DFT results

3R-NbSe2 / DFT (r2SCAN) / difference in reflectivity between polarization directions at a wavelength of 633 nm 5 points